{"formula": "rhombohedral trinickel diselenide", "xc": "PET-MAD-S 1.6 (machine-learned potential)", "unit cell volume (hexagonal axes) [Å³]": 223.3, "number of formula units Z": 3, "volume per atom [Å³]": 14.89}
{"formula": "Cd2MgTe3", "sg": "Cc", "xc": "r2SCAN+rVV10", "unit cell volume [Å³]": 820.1, "number of atoms in the cell": 24}
{"formula": "CuPd5", "sg": "P4/mmm", "xc": "EAM (force field)", "unit cell volume [Å³]": 85.93, "number of atoms in the cell": 6, "volume per atom [Å³]": 14.32}
{"formula": "Br6NiSr", "sg": "R-3m", "xc": "DFT-LDA", "remark": "doubtful: it relaxed to a cell whose proportions differ from the given one's by over 8%", "unit cell volume (hexagonal axes, Z = 3) [Å³]": 619.8}